Compound & Symmetry & Theory & Result \\
\hline
BiRhTe & P213 & r2SCAN & unit cell volume (Z = 4) 283.3 Å³ \\
Mg$_2$HfTiP$_2$N$_2$ & P-1, no. 2 & PBEsol & unit cell volume (8 atoms) 116.9 Å³; volume per atom 14.61 Å³ \\
Ca$_2$AgSi$_3$ & Fmmm, no. 69 & PBE & unit cell volume (Z = 8) 1042 Å³ \\
LaNi2P2 & I4/mmm & HSE06 & unit cell volume 151.0 Å³; number of formula units Z 2 \\
KAu$_2$Bi$_4$ & P4$_2$/mnm, no. 136 & r2SCAN+rVV10 & unit cell volume 406.3 Å³; number of atoms in the cell 14 \\
Ru$_3$Sn$_7$ & Im-3m, no. 229 & r2SCAN+D4 & unit cell volume 822.0 Å³; number of formula units Z 4; volume per atom 20.55 Å³ \\
Tl2NbO3F & I4mm & PBEsol & unit cell volume 231.5 Å³; number of atoms in the cell 14 \\
MoRu$_3$Co$_2$ & P-6m2, no. 187 & SevenNet-0 (machine-learned potential) & unit cell volume (Z = 1) 80.32 Å³ \\